Computed values

Calculations on Ca2SO (space group P4/mmm) with DFT (PBE) (remark: doubtful: the cell and its end members may not have kept one structure) yield an E_mix (ref. CaS and CaO, both Fm-3m) of 263.8 meV atom⁻¹.